1. Fm-3m MnO(100) on P42/mnm TiO2(100), fit 2: r²SCAN+rVV10 work of separation 1.05 J m⁻², minimum interfacial distance 2.07 Å, interface dipole (ID) -1.78 eV
2. ScPt(110) [Pm-3m] on a CdSnP$_{2}$(110) [I-42d] substrate: r²SCAN+rVV10 (remark: this method failed a lab check: work of separation) work of separation 2.01 J m⁻²
3. MnBi(10-11) [P6$_{3}$/mmc] on a MnPt(110) [P4/mmm] substrate: r²SCAN+rVV10 work of separation 2.24 J m⁻², minimum interfacial distance 2.52 Å, contact potential difference -1.06 eV
4. P4/mmm K2PdCl4(100) on R-3m Bi2Se3(0001): r²SCAN+rVV10 work of separation 0.17 J m⁻², minimum interfacial distance 3.40 Å, interface dipole (ID) -0.61 eV
5. Ca$_{2}$Ta$_{2}$O$_{7}$(110) [Fd-3m] on a HfO$_{2}$(110) [Fm-3m] substrate: r²SCAN+rVV10 work of separation 1.70 J m⁻², minimum interfacial distance 1.97 Å, interface dipole (ID) 0.117 eV
6. Fm-3m Cu(100) on Ia-3 Dy2O3(110): r²SCAN+rVV10 (remark: this method failed a lab check: work of separation) work of separation 1.27 J m⁻²
7. CdAs$_{2}$(100) [I4$_{1}$22] on an In$_{4}$Sn$_{3}$O$_{12}$(001) [P-1] substrate: r²SCAN+rVV10 work of separation 1.06 J m⁻², minimum interfacial distance 1.82 Å, interface dipole (ID) -1.25 eV
8. Pm-3m PrMg(100) on Pm-3n W(100): r²SCAN+rVV10 work of separation 3.11 J m⁻², minimum interfacial distance 2.89 Å, contact potential difference -2.54 eV
9. WB$_{2}$(0001) [P6$_{3}$/mmc] on a Sc$_{3}$InN(111) [Pm-3m] substrate: r²SCAN+rVV10 work of separation 5.10 J m⁻², minimum interfacial distance 2.47 Å, contact potential difference 2.30 eV
10. SrBi$_{2}$Ta$_{2}$O$_{9}$(100) [Cmc2$_{1}$] on an YN(100) [Fm-3m] substrate: r²SCAN+rVV10 work of separation 1.60 J m⁻², minimum interfacial distance 2.25 Å, interface dipole (ID) 0.87 eV
11. VB$_{2}$(10-12) [P6/mmm] on an AlSb(110) [F-43m] substrate: r²SCAN+rVV10 (remark: this method failed a lab check: work of separation) work of separation 2.25 J m⁻²
12. MgF$_{2}$(110) [P4$_{2}$/mnm] on a RuTe$_{2}$(110) [Pa-3] substrate: r²SCAN+rVV10 work of separation 0.38 J m⁻², minimum interfacial distance 2.59 Å, interface dipole (ID) -0.03 eV
13. Pm-3m NbIr3(110) on I4/mmm Bi2O2Se(103): r²SCAN+rVV10 (remark: this method failed a lab check: work of separation) work of separation 2.41 J m⁻²
14. P4/nmm ZrSiS(001) on P63/mmc Hf(10-10): r²SCAN+rVV10 work of separation 2.40 J m⁻², minimum interfacial distance 2.47 Å, contact potential difference 0.915 eV
15. SnO(001) [P4/nmm] on a Bi$_{2}$Al$_{4}$O$_{9}$(010) [Pbam] substrate: r²SCAN+rVV10 work of separation 0.16 J m⁻², minimum interfacial distance 3.58 Å, interface dipole (ID) -0.03 eV
16. TaB$_{2}$(0001) [P6/mmm] on a SnO(001) [P4/nmm] substrate: r²SCAN+rVV10 (remark: this method failed a lab check: work of separation) work of separation 1.79 J m⁻²
17. In$_{4}$Te$_{3}$(010) [Pnnm] on a KN$_{3}$(001) [I4/mcm] substrate: r²SCAN+rVV10 work of separation 0.13 J m⁻², minimum interfacial distance 2.89 Å, interface dipole (ID) -0.01 eV
18. Pd$_{2}$B(101) [Pnnm] on a Cu(111) [Fm-3m] substrate, coincidence cell 4: r²SCAN+rVV10 work of separation 3.01 J m⁻², minimum interfacial distance 2.09 Å, contact potential difference 0.262 eV
19. Sr$_{2}$Ge(100) [Pnma] on a B(01-12) [R-3m] substrate: r²SCAN+rVV10 work of separation 2.01 J m⁻², minimum interfacial distance 2.21 Å, interface dipole (ID) -2.92 eV
20. P63/mcm Nb5N6(0001) on Fm-3m PbSe(111): r²SCAN+rVV10 (remark: this method failed a lab check: work of separation) work of separation 1.64 J m⁻²
21. Si$_{3}$Ge(112) [P-4m2] [diamond structure (110)] on an AlGaAs$_{2}$(112) [P-4m2] [zincblende (110)] substrate: r²SCAN+rVV10 work of separation 2.35 J m⁻², minimum interfacial distance 2.39 Å, interface dipole (ID) 0.279 eV
22. Ni$_{3}$B(010) [Pnma] on an Au(111) [Fm-3m] substrate: r²SCAN+rVV10 work of separation 3.58 J m⁻², minimum interfacial distance 2.51 Å, contact potential difference -0.332 eV
23. Fm-3m Al(100) on F-43m SiC(110): r²SCAN+rVV10 (remark: this method failed a lab check: work of separation) work of separation 2.52 J m⁻²
24. GaAs(110) [F-43m] on a CrN(100) [Fm-3m] substrate: r²SCAN+rVV10 work of separation 0.720 J m⁻², minimum interfacial distance 2.54 Å, interface dipole (ID) 0.543 eV